First-principles data

According to r²SCAN, delafossite AgInO$_{2}$ (R-3m) has a density of 7.17 g cm⁻³ and a cohesive energy of the solid of 3.98 eV per atom.
At the PBEsol level, CsCl-type KBr shows a density of 3.240 g cm⁻³, a ⟨d$_{NN}$⟩ of 3.409 Å, a lattice parameter a of 3.936 Å and an average distance from the K site to its 8 nearest neighbors of 3.409 Å. When KBr (rocksalt, Fm-3m) is measured, the density is 2.75 g/cm³.
At the r²SCAN+rVV10 level, CdGeSeBr$_{2}$ (Cmcm) shows a density of 5.14 g cm⁻³, a ΔE vs. competing phases of 76 meV atom⁻¹ and a cohesive energy of the solid of 2.86 eV per atom.
According to PBE, Sr3Mn2O7 (I4/mmm) (no spin) has a density of 5.58 g cm⁻³, a cohesive energy of the solid of 5.07 eV per atom and a density of states at the Fermi energy of 0.84 per eV per atom.
At the PBE level, CrNi3Si4 (R3) shows a density of 6.09 g cm⁻³, a ΔE vs. competing phases of 41 meV atom⁻¹, a cohesive energy of the solid of 5.01 eV per atom and a density of states at the Fermi energy of 0.29 per eV per atom.
According to r²SCAN, LiBe$_{2}$BO$_{4}$ (I-42m) has a density of 2.99 g cm⁻³, a ΔE vs. competing phases of 35 meV atom⁻¹ and a cohesive energy of the solid of 6.08 eV per atom.
According to PBE, Pd$_{2}$TeCl$_{2}$ (Ibam) has a density of 4.70 g cm⁻³, a ΔE vs. competing phases of 9 meV atom⁻¹ and a cohesive energy of the solid of 3.01 eV per atom.
According to PBEsol, BeMgZnTe$_{3}$ (P3m1) has a density of 4.820 g cm⁻³, a ⟨d$_{NN}$⟩ of 2.557 Å, a lattice parameter a of 4.250 Å, a lattice constant c of 10.60 Å and an average distance from the Mg site to its 4 nearest neighbors of 2.733 Å.
According to r²SCAN+rVV10, SnGe4Te5 (I4/mmm) has a density of 6.35 g cm⁻³, a cohesive energy of the solid of 3.28 eV per atom and a density of states at the Fermi energy of 0.02 per eV per atom.
At the r²SCAN+rVV10 level, BaI$_{4}$ (C2/m) shows a density of 4.55 g cm⁻³ and a cohesive energy of the solid of 2.82 eV per atom.
At the r²SCAN+rVV10 level, Cs2TiF6 (Fm-3m) shows a density of 4.03 g cm⁻³, a ΔE vs. competing phases of 18 meV atom⁻¹ and a cohesive energy of the solid of 4.89 eV per atom. Experiment gives Cs2TiF6 (P-3m1) a density of 4.1 g/cm³.
At the r²SCAN+rVV10 level, VI$_{3}$ (P6$_{3}$/mcm) shows a density of 5.11 g cm⁻³, a ΔE vs. competing phases of 15 meV atom⁻¹, a cohesive energy of the solid of 3.01 eV per atom and a density of states at the Fermi energy of 0.26 per eV per atom. In experiments on VI3 (hexagonal, R-3), the density is 5140 kg/m³.
According to r²SCAN, MnPt3O6 (Cmmm) has a density of 10.72 g cm⁻³, a ΔE vs. competing phases of 63 meV atom⁻¹ and a cohesive energy of the solid of 4.67 eV per atom.
According to r²SCAN+rVV10, RuRhSb$_{2}$ (Pmn2$_{1}$) has a density of 10.16 g cm⁻³, a ΔE vs. competing phases of -14 meV atom⁻¹, a cohesive energy of the solid of 4.92 eV per atom and a density of states at the Fermi energy of 0.20 per eV per atom.
At the PBE level, Cs$_{3}$Au$_{3}$As$_{2}$ (R-3m) shows a density of 6.66 g cm⁻³ and a cohesive energy of the solid of 2.67 eV per atom.
At the r²SCAN level, ThPaPt4 (I4mm) shows a density of 16.89 g cm⁻³, a ΔE vs. competing phases of -6 meV atom⁻¹, a cohesive energy of the solid of 7.09 eV per atom and a density of states at the Fermi energy of 0.31 per eV per atom.